Simulation summary

[HSE06] monoclinic Cu2CdSiS4 [C2] (remark: doubtful: it includes the strain energy of another functional's geometry): energy relative to the ordered I-42m structure = 16.86 meV/atom